TiFeAl2 (No. 216) (at 600 K) was studied in r2SCAN, where its 50% quantile of the κL-weighted phonon frequency distribution equals 117 1/cm and its 90% quantile of the κL-weighted phonon frequency distribution equals 192 1/cm.
The (110) surface of CrPd8 (I4/mmm) (11.6 Å film) was studied in HSE06 (remark: not the ground state), where its DOS within ~0.2 eV of EF equals 0.577 states/eV per atom, its electron spin polarization in an energy window around EF equals 53.67 % and its largest on-site spin moment equals 3.583 Bohr magnetons.
Within r2SCAN, YSc5Ni4 (P4/mmm) is found to have a density of states at the Fermi level of 0.87 per eV per atom.
Within HSE06, the Mg_Zn-N_O associate in InGaZnO4 (No. 10) (an ordered alloy) (remark: Mg_Zn–N_O(+5) has rearranged away from the named sites; Mg_Zn–N_O(+5) may not be converged; N_O(+5) may not be converged) is found to have an association energy for (Mg_Zn-N_O)^{+5} from Mg_Zn^{0} + N_O^{+5} (energy cost of separating the pair) of -0.55 eV.
Within r2SCAN, Y3Ni6Ga2 (No. 229) is found to have a reflectance at 450 nm of 50 %, a reflectance at 550 nm of 65 %, a reflectance at 633 nm of 69 % and a reflectance at 650 nm of 70 %.
Within r²SCAN + spin-orbit coupling, LaIrO3 (No. 62) (remark: The undoped crystal's own electrons and holes change the coefficient by 10 μV/K or more up to 10¹⁹ per cm³ at 900 K, and the second set's often at heavier doping and lower temperature too. Those values hang on the gap, and on giving electrons and holes the same relaxation time. r2SCAN usually makes a gap too narrow. HSE06 gives these bands a gap of 2.16 eV) is found to have an undoped electrical conductivity over relaxation time at 600 K of 0.00044 ×10¹⁸ per Ω m s and an undoped electrical conductivity over relaxation time at 900 K of 0.024 ×10¹⁸ per Ω m s.
Na4MnN3 (C2/c) was studied in r2SCAN, where its effective mass of holes in the c direction equals 1.5 m_0, its mh* normal to the bc plane equals 17 m_0 and its effective mass of holes in the b direction equals 35 m_0.
Within r²SCAN+rVV10, La3N2Br3 (No. 63) is found to have a hole effective mass along [100] of 1.1 m_0 and an effective mass of holes in the c direction of 8.2 m_0.
Within r2SCAN, the (001) surface of Cu3In2GaSe6 (C2) (ending in CuSe over Ga, from the bulk band edges) is found to have a surface electron affinity (EA) of 4.85 eV.
Within r²SCAN+rVV10 shifted to the HSE06 gap, CsAgZrS3 (No. 11) is found to have a refractive index n (λ → ∞) of 2.47, a high-frequency dielectric constant of 6.09, a n at 589 nm of 2.71, a birefringence Δn at long wavelengths of 0.237, a birefringence value (Δn) at λ = 589 nm of 0.368 and an energy at which direct absorption first reaches 1 per micrometre of 2.34 eV.
Within r2SCAN, alpha-MoB is found to have a plasma energy of 5.56 eV, an rms band velocity at the Fermi level of 6.32 ×10⁵ m/s, a ρλ of 10.5 ×10⁻¹⁶ Ω m², a minimum plasma frequency of 4.78 eV, a maximum plasma frequency of 5.92 eV and a resistivity–mean free path product along the best axis of 9.19 ×10⁻¹⁶ Ω m².
Ca12Al14O33 (I-4) was studied in vdW-DF3-opt2, where its ΔHf equals -3.23 eV atom⁻¹. In the lab, Ca12Al14O33 (mayenite, I-43d) shows a formation enthalpy of -19431 kJ/mol (298 K).
YMn3Ni2 (No. 65) was studied in r2SCAN, where its V/N equals 15.7 Å³/atom.
Within r2SCAN, HfGeO4 (No. 141) is found to have a modulus of rigidity (G) of 96 GPa and a modulus of elasticity of 251 GPa.
Within HSE06, NbMoInC (No. 164) is found to have a DOS within ~0.2 eV of EF of 0.399 states/eV per atom.
SrGa2As2O7 (No. 155) was studied in r²SCAN shifted to the HSE06 gap, where its energy at which direct absorption first reaches 1 per micrometre equals 5.52 eV, its theoretical optical absorption onset relative to Eg equals 0.14 eV, its energy at which direct absorption first reaches 10 per micrometre equals 5.53 eV, its α_direct at λ = 589 nm equals 0.00 per μm and its limiting efficiency of a 0.5-micrometre-thick solar cell based on the direct absorption spectrum equals 0.0 %.